{"formula": "Al5 Ba5 Si1", "sg": "P-6m2, no. 187", "xc": "r²SCAN", "plasma frequency [eV]": 2.17, "rms Fermi velocity [×10⁵ m/s]": 4.63, "resistivity times mean free path [×10⁻¹⁶ Ω m²]": 53.2, "lowest plasma frequency [eV]": 1.89, "highest plasma frequency [eV]": 2.30, "resistivity times mean free path along best axis [×10⁻¹⁶ Ω m²]": 49.2}
{"formula": "Chevrel-phase Mo3Te4", "xc": "r²SCAN", "plasma frequency [eV]": 0.98, "rms Fermi velocity [×10⁵ m/s]": 1.90, "resistivity times mean free path [×10⁻¹⁶ Ω m²]": 108, "lowest plasma frequency [eV]": 0.67, "highest plasma frequency [eV]": 1.10, "resistivity times mean free path along best axis [×10⁻¹⁶ Ω m²]": 90.6}
{"formula": "Y5Cu2Au", "sg": "I4/mcm", "xc": "r²SCAN", "plasma frequency [eV]": 1.90, "rms Fermi velocity [×10⁵ m/s]": 1.82, "resistivity times mean free path [×10⁻¹⁶ Ω m²]": 27.0, "lowest plasma frequency [eV]": 1.52, "highest plasma frequency [eV]": 2.06, "resistivity times mean free path along best axis [×10⁻¹⁶ Ω m²]": 23.2}
{"formula": "Cu2 Hf1 Pd9", "sg": "P4/mmm, no. 123", "xc": "r²SCAN", "plasma frequency [eV]": 3.58, "rms Fermi velocity [×10⁵ m/s]": 2.94, "resistivity times mean free path [×10⁻¹⁶ Ω m²]": 14.0, "lowest plasma frequency [eV]": 3.56, "highest plasma frequency [eV]": 3.60, "resistivity times mean free path along best axis [×10⁻¹⁶ Ω m²]": 13.4}
{"formula": "Ba1 Sr2 Zn2", "sg": "C2/m, no. 12", "xc": "r²SCAN", "plasma frequency [eV]": 2.86, "rms Fermi velocity [×10⁵ m/s]": 3.61, "resistivity times mean free path [×10⁻¹⁶ Ω m²]": 24.5, "lowest plasma frequency [eV]": 2.08, "highest plasma frequency [eV]": 3.54, "resistivity times mean free path along best axis [×10⁻¹⁶ Ω m²]": 18.3}
{"formula": "Ga3 Ru2 Y1", "sg": "Cmcm, no. 63", "xc": "r²SCAN", "plasma frequency [eV]": 3.70, "rms Fermi velocity [×10⁵ m/s]": 4.06, "resistivity times mean free path [×10⁻¹⁶ Ω m²]": 15.9, "lowest plasma frequency [eV]": 3.06, "highest plasma frequency [eV]": 4.33, "resistivity times mean free path along best axis [×10⁻¹⁶ Ω m²]": 11.4}
{"formula": "Al1 Co4 Y4", "sg": "C2/m, no. 12", "xc": "r²SCAN", "plasma frequency [eV]": 1.65, "rms Fermi velocity [×10⁵ m/s]": 1.69, "resistivity times mean free path [×10⁻¹⁶ Ω m²]": 33.0, "lowest plasma frequency [eV]": 1.51, "highest plasma frequency [eV]": 1.77, "resistivity times mean free path along best axis [×10⁻¹⁶ Ω m²]": 29.9}
{"formula": "Ir1 Pt1 Ti2", "sg": "P4/mmm, no. 123", "xc": "r²SCAN", "plasma frequency [eV]": 4.63, "rms Fermi velocity [×10⁵ m/s]": 4.03, "resistivity times mean free path [×10⁻¹⁶ Ω m²]": 10.1, "lowest plasma frequency [eV]": 3.53, "highest plasma frequency [eV]": 5.09, "resistivity times mean free path along best axis [×10⁻¹⁶ Ω m²]": 8.64}
{"formula": "Mn2TaAl", "sg": "Fm-3m", "xc": "r²SCAN", "plasma frequency [eV]": 3.91, "rms Fermi velocity [×10⁵ m/s]": 3.97, "resistivity times mean free path [×10⁻¹⁶ Ω m²]": 13.4, "spin polarisation of current [%]": 37}
{"formula": "Ag1 Pd2 Pt4", "sg": "C2/m, no. 12", "xc": "r²SCAN", "plasma frequency [eV]": 3.94, "rms Fermi velocity [×10⁵ m/s]": 2.57, "resistivity times mean free path [×10⁻¹⁶ Ω m²]": 10.3, "lowest plasma frequency [eV]": 3.47, "highest plasma frequency [eV]": 4.17, "resistivity times mean free path along best axis [×10⁻¹⁶ Ω m²]": 8.87}
{"formula": "Pd1 Pt1 V1", "sg": "Imm2, no. 44", "xc": "r²SCAN", "plasma frequency [eV]": 3.68, "rms Fermi velocity [×10⁵ m/s]": 3.60, "resistivity times mean free path [×10⁻¹⁶ Ω m²]": 14.9, "lowest plasma frequency [eV]": 2.82, "highest plasma frequency [eV]": 4.41, "resistivity times mean free path along best axis [×10⁻¹⁶ Ω m²]": 12.2}
{"formula": "Al1 Mn5 Pt6", "sg": "Cmmm, no. 65", "xc": "r²SCAN", "plasma frequency [eV]": 4.31, "rms Fermi velocity [×10⁵ m/s]": 6.46, "resistivity times mean free path [×10⁻¹⁶ Ω m²]": 17.9, "lowest plasma frequency [eV]": 3.55, "highest plasma frequency [eV]": 5.48, "resistivity times mean free path along best axis [×10⁻¹⁶ Ω m²]": 11.5}
{"formula": "Ag5 Eu1 In1", "sg": "Pnma, no. 62", "xc": "r²SCAN", "plasma frequency [eV]": 3.10, "rms Fermi velocity [×10⁵ m/s]": 4.37, "resistivity times mean free path [×10⁻¹⁶ Ω m²]": 24.6, "lowest plasma frequency [eV]": 2.61, "highest plasma frequency [eV]": 3.45, "resistivity times mean free path along best axis [×10⁻¹⁶ Ω m²]": 20.9}
{"formula": "Ca1 Ge1 Zn1", "sg": "Pnma, no. 62", "xc": "r²SCAN", "plasma frequency [eV]": 1.64, "rms Fermi velocity [×10⁵ m/s]": 4.28, "resistivity times mean free path [×10⁻¹⁶ Ω m²]": 82.7, "lowest plasma frequency [eV]": 1.37, "highest plasma frequency [eV]": 1.81, "resistivity times mean free path along best axis [×10⁻¹⁶ Ω m²]": 71.7}
{"formula": "In1 Zr5", "sg": "P-62m, no. 189", "xc": "r²SCAN", "plasma frequency [eV]": 2.50, "rms Fermi velocity [×10⁵ m/s]": 2.82, "resistivity times mean free path [×10⁻¹⁶ Ω m²]": 22.8, "lowest plasma frequency [eV]": 2.34, "highest plasma frequency [eV]": 2.79, "resistivity times mean free path along best axis [×10⁻¹⁶ Ω m²]": 19.7}
{"formula": "Rh6 Ru1 Ti1", "sg": "P4/mmm, no. 123", "xc": "r²SCAN", "plasma frequency [eV]": 5.58, "rms Fermi velocity [×10⁵ m/s]": 4.55, "resistivity times mean free path [×10⁻¹⁶ Ω m²]": 7.87, "lowest plasma frequency [eV]": 5.57, "highest plasma frequency [eV]": 5.58, "resistivity times mean free path along best axis [×10⁻¹⁶ Ω m²]": 7.70}
{"formula": "Si1 Ti2 Zn5", "sg": "Pbam, no. 55", "xc": "r²SCAN", "plasma frequency [eV]": 3.74, "rms Fermi velocity [×10⁵ m/s]": 4.52, "resistivity times mean free path [×10⁻¹⁶ Ω m²]": 17.6, "lowest plasma frequency [eV]": 3.34, "highest plasma frequency [eV]": 4.42, "resistivity times mean free path along best axis [×10⁻¹⁶ Ω m²]": 12.5}
{"formula": "Fe1 Ge2 Ti6", "sg": "P-62m, no. 189", "xc": "r²SCAN", "plasma frequency [eV]": 2.08, "rms Fermi velocity [×10⁵ m/s]": 1.87, "resistivity times mean free path [×10⁻¹⁶ Ω m²]": 23.7, "lowest plasma frequency [eV]": 1.72, "highest plasma frequency [eV]": 2.65, "resistivity times mean free path along best axis [×10⁻¹⁶ Ω m²]": 17.3}
{"formula": "CaFeO3", "sg": "Pnma", "xc": "r2SCAN+U", "plasma frequency [eV]": 2.79, "rms Fermi velocity [×10⁵ m/s]": 5.26, "resistivity times mean free path [×10⁻¹⁶ Ω m²]": 35.7, "lowest plasma frequency [eV]": 2.76, "highest plasma frequency [eV]": 2.83, "resistivity times mean free path along best axis [×10⁻¹⁶ Ω m²]": 34.6}
{"formula": "BaPdIn5", "sg": "P4/mmm", "xc": "r²SCAN", "plasma frequency [eV]": 5.30, "rms Fermi velocity [×10⁵ m/s]": 9.02, "resistivity times mean free path [×10⁻¹⁶ Ω m²]": 16.4, "lowest plasma frequency [eV]": 4.75, "highest plasma frequency [eV]": 5.56, "resistivity times mean free path along best axis [×10⁻¹⁶ Ω m²]": 14.9}
{"formula": "Ba8 Pt2 Rh1 Zn1", "sg": "P2/m, no. 10", "xc": "r²SCAN", "plasma frequency [eV]": 1.66, "rms Fermi velocity [×10⁵ m/s]": 3.00, "resistivity times mean free path [×10⁻¹⁶ Ω m²]": 55.9, "lowest plasma frequency [eV]": 1.44, "highest plasma frequency [eV]": 1.85, "resistivity times mean free path along best axis [×10⁻¹⁶ Ω m²]": 46.8}
{"formula": "Cd6 Li1 Mg1", "sg": "P-6m2, no. 187", "xc": "r²SCAN", "plasma frequency [eV]": 6.53, "rms Fermi velocity [×10⁵ m/s]": 11.2, "resistivity times mean free path [×10⁻¹⁶ Ω m²]": 13.6, "lowest plasma frequency [eV]": 6.51, "highest plasma frequency [eV]": 6.56, "resistivity times mean free path along best axis [×10⁻¹⁶ Ω m²]": 13.6}
{"formula": "Ga2 La2 Si1", "sg": "Cmcm, no. 63", "xc": "r²SCAN", "plasma frequency [eV]": 2.86, "rms Fermi velocity [×10⁵ m/s]": 4.10, "resistivity times mean free path [×10⁻¹⁶ Ω m²]": 26.2, "lowest plasma frequency [eV]": 1.76, "highest plasma frequency [eV]": 3.83, "resistivity times mean free path along best axis [×10⁻¹⁶ Ω m²]": 14.3}
{"formula": "Co1 Cu1 In2 Ir2 Ti2", "sg": "P-4m2, no. 115", "xc": "r²SCAN", "plasma frequency [eV]": 3.45, "rms Fermi velocity [×10⁵ m/s]": 3.57, "resistivity times mean free path [×10⁻¹⁶ Ω m²]": 15.2, "lowest plasma frequency [eV]": 3.45, "highest plasma frequency [eV]": 3.47, "resistivity times mean free path along best axis [×10⁻¹⁶ Ω m²]": 15.1}
{"formula": "Ga2 Mg8 Ni1", "sg": "C2/m, no. 12", "xc": "r²SCAN", "plasma frequency [eV]": 4.89, "rms Fermi velocity [×10⁵ m/s]": 7.41, "resistivity times mean free path [×10⁻¹⁶ Ω m²]": 16.3, "lowest plasma frequency [eV]": 4.45, "highest plasma frequency [eV]": 5.30, "resistivity times mean free path along best axis [×10⁻¹⁶ Ω m²]": 14.3}
{"formula": "Bi2MgCrO6", "sg": "P-1", "xc": "r2SCAN+U", "plasma frequency [eV]": 0.49, "rms Fermi velocity [×10⁵ m/s]": 1.30, "resistivity times mean free path [×10⁻¹⁶ Ω m²]": 279, "lowest plasma frequency [eV]": 0.39, "highest plasma frequency [eV]": 0.60, "resistivity times mean free path along best axis [×10⁻¹⁶ Ω m²]": 197}
{"formula": "Fe1 Mn1 Si1 V1", "sg": "F-43m, no. 216", "xc": "r²SCAN", "plasma frequency [eV]": 0.86, "rms Fermi velocity [×10⁵ m/s]": 2.21, "resistivity times mean free path [×10⁻¹⁶ Ω m²]": 157}
{"formula": "Ag7 Ga2 Mg3", "sg": "I4/mmm, no. 139", "xc": "r²SCAN", "plasma frequency [eV]": 7.22, "rms Fermi velocity [×10⁵ m/s]": 11.7, "resistivity times mean free path [×10⁻¹⁶ Ω m²]": 11.3, "lowest plasma frequency [eV]": 7.09, "highest plasma frequency [eV]": 7.29, "resistivity times mean free path along best axis [×10⁻¹⁶ Ω m²]": 10.9}
{"formula": "Cu3 Ni1 Sr1", "sg": "Cmcm, no. 63", "xc": "r²SCAN", "plasma frequency [eV]": 3.51, "rms Fermi velocity [×10⁵ m/s]": 4.22, "resistivity times mean free path [×10⁻¹⁶ Ω m²]": 18.0, "lowest plasma frequency [eV]": 3.24, "highest plasma frequency [eV]": 3.99, "resistivity times mean free path along best axis [×10⁻¹⁶ Ω m²]": 13.9}
{"formula": "YRu4Sb12", "sg": "Im-3", "xc": "r²SCAN", "plasma frequency [eV]": 1.89, "rms Fermi velocity [×10⁵ m/s]": 2.32, "resistivity times mean free path [×10⁻¹⁶ Ω m²]": 36.6}
{"formula": "TiTa2B6", "sg": "P6/mmm", "xc": "r²SCAN", "plasma frequency [eV]": 7.51, "rms Fermi velocity [×10⁵ m/s]": 8.99, "resistivity times mean free path [×10⁻¹⁶ Ω m²]": 8.05, "lowest plasma frequency [eV]": 7.47, "highest plasma frequency [eV]": 7.57, "resistivity times mean free path along best axis [×10⁻¹⁶ Ω m²]": 7.82}
{"formula": "As3 Ca1 Ni4", "sg": "P4/mmm, no. 123", "xc": "r²SCAN", "plasma frequency [eV]": 4.47, "rms Fermi velocity [×10⁵ m/s]": 4.10, "resistivity times mean free path [×10⁻¹⁶ Ω m²]": 10.7, "lowest plasma frequency [eV]": 3.76, "highest plasma frequency [eV]": 4.79, "resistivity times mean free path along best axis [×10⁻¹⁶ Ω m²]": 9.62}